Calculated properties

When HfTiN2S (I4mm) (-1% biaxial strain in the (001) plane) is calculated with DFT (PBEsol), the lowest Γ-point phonon frequency excluding acoustic modes (imaginary reported as negative) is 51.94 1/cm.